Calculated properties

| formula | space group | method | remark | result |
|---|---|---|---|---|
| Sr24Sn3SiO32 | Pm-3m, #221 | r²SCANh | - | net magnetisation 0.00 μB per formula unit |
| Ba4CoTi2O10 | Cmce, #64 | r²SCAN+U | - | total magnetic moment 1.00 μB/formula unit |
| Ir2CoAl | P3m1, #156 | revTPSS | doubtful; another spin order may be lower | net magnetisation 1.28 μB per formula unit |
| orthorhombic indium(II) sulfide | - | r²SCAN+rVV10 | - | magnetic moment 0.00 μB per formula unit |
| AlAsO4 | I41md | HSE06 | - | total magnetic moment 0.00 μB per formula unit |
| (ClOF3)2(Cl2) | P-1, #2 | r²SCAN+rVV10 | - | magnetic moment per formula unit 0.00 μB |
| MgTe | F-43m | HSE06+D3 | - | net magnetisation 0.00 μB per formula unit |
| TaTe3 | Cmcm, #63 | rev-vdW-DF2 | - | net magnetisation 0.00 μB per formula unit |
| Ti15MnSi16 | Cm, #8 | LDA | the magnetic order is undecided | total spin moment 0.00 μB/formula unit |
| YCu3 | Cmcm, #63 | r2SCAN | - | net magnetic moment 0.00 μB per formula unit |
| CaY3Si | Pm-3m | PBE | - | net moment 0.00 μB/formula unit |
| LiCu3TiS4 | P-43m, #215 | HSE06 | - | magnetic moment per formula unit 0.00 μB |
| Cu8Ge2S9 | I-4m2, #119 | r2SCAN | - | net magnetisation 0.00 μB per formula unit |
| Ru2CrGe | Fm-3m | r2SCAN | - | magnetic moment per formula unit 0.00 μB |
| ceria (CeO2) | Fm-3m | r2SCAN | - | total magnetic moment 0.00 μB per formula unit |
| Ba2IrCrO6 | Fm-3m, #225 | PBE+U | another spin order may be lower | total magnetic moment per formula unit 1.0 μB |
| PrGa3(BO3)4 | R32, #155 | r2SCAN | 4f moments left out | magnetic moment 0.00 μB/formula unit |
| Rb2SnI6 (rubidium hexaiodostannate(IV)) | P2_1/c, #14 | r²SCAN+rVV10 | - | total magnetic moment 0.00 μB/formula unit |
| CaVSe3 | Pnma, #62 | PBEsol | another spin order may be lower | magnetic moment per formula unit 1.02 μB |
| CsInSnS4 | P-1, #2 | PBE | - | total magnetization per formula unit 0.00 Bohr magnetons |
| YPa3Pt4 | P-1 | r2SCAN | - | total magnetic moment 0.00 μB per formula unit |
| RuOsAs4 | P2/m, #10 | r2SCAN | - | total spin moment per formula unit 0.00 μB |
| CaY3O2N2 | R-3m | r2SCAN | - | magnetic moment per formula unit 0.00 μB |
| La6Ir2O | P2_1/c, #14 | r2SCAN | - | total magnetic moment 0.00 μB/formula unit |
| La2NiBi4 | P-4m2, #115 | r2SCAN | - | magnetic moment per formula unit 0.00 μB |
| FeNi5 | P2/m, #10 | r²SCAN+rVV10 | another spin order may be lower | net moment 6.6 μB/formula unit |
| NaNdF4 | P3 | r2SCAN | 4f moments left out | net moment per formula unit 0.00 μB |
| BaMgN2H2 | I4/mcm, #140 | HSE06 | - | total magnetic moment 0.00 μB/formula unit |
| PaFeBi | F-43m | r2SCAN | - | magnetic moment 0.00 μB per formula unit |
| Ni3Ga3Si4 | Im-3m | r2SCAN | - | magnetic moment per formula unit 0.00 μB |
| Sr4Mg3CoF16 | Cm | r2SCAN | another spin order may be lower | magnetic moment per formula unit 3.00 μB |
| Cs2CuAuCl6 | I4/mmm | r²SCAN+rVV10 | - | magnetic moment 0.00 μB/formula unit |